| formula | space group | functional | remark | result |
|---|---|---|---|---|
| CdMnTe2 | P4/mmm | PET-OMat-S (machine-learned potential) | not the ground state | cell volume 107.5 Å³; number of atoms in the cell 4; volume per atom 26.88 Å³ |
| GaIn₃₁O₄₈ | R3 | r2SCANh | - | conventional cell volume (hexagonal axes, 240 atoms) 3005 Å³ |
| hafnium tetrachloride | P2/c | PET-OMat-S+D3(BJ) (machine-learned potential) | - | unit-cell volume 274.1 Å³; number of atoms in the cell 10; volume per atom 27.41 Å³ |
| ZnCdMg₂O₄ | R3m | MACE-MPA-0+D3(BJ) (machine-learned potential) | - | unit cell volume (hexagonal axes, 24 atoms) 250.7 Å³; volume per atom 10.45 Å³ |
| RbSb₂O₃I | R3m | r2SCAN+rVV10 | - | volume of the unit cell (hexagonal axes) 534.0 Å³; number of atoms in the cell 21 |
| La4BCl4 | C2/m | r2SCAN+rVV10 | - | unit-cell volume 483.3 Å³; number of atoms in the cell 18; volume per atom 26.85 Å³ |
| Pd₅Mn | Amm2 | r2SCAN | - | unit-cell volume (12 atoms) 179.3 Å³ |
| CuLuO₂ | R-3m | r2SCAN | - | volume of the unit cell (hexagonal axes) 175.2 Å³; number of formula units Z 3 |
| C₁₈H₉N₅ | P-1 | r2SCAN+rVV10 | - | unit-cell volume 649.6 Å³; number of formula units Z 2 |
| NiMgSi | P4/nmm | r2SCAN+rVV10 | - | unit-cell volume (Z = 2) 88.69 Å³ |
| YSeBr | Pmmn | r2SCAN+rVV10 | - | cell volume 183.8 Å³; number of formula units Z 2 |
| γ-Si3N4 | Fd-3m | AM05 | - | cell volume (Z = 8) 466.7 Å³ |
| V₃MoTi₄C₄ | R3m | SG4 | - | unit cell volume (hexagonal axes) 429.0 Å³; number of formula units Z 3 |
| Ta₅As₄ | I4/m | r2SCAN | - | unit cell volume (18 atoms) 333.4 Å³ |
| Zn₃NF₃ | Pm-3m | PBEsol | - | unit-cell volume (7 atoms) 76.64 Å³; volume per atom 10.95 Å³ |
| D03 WTa₃ | - | HSE06 | - | unit cell volume 278.1 Å³; number of atoms in the cell 16; volume per atom 17.38 Å³ |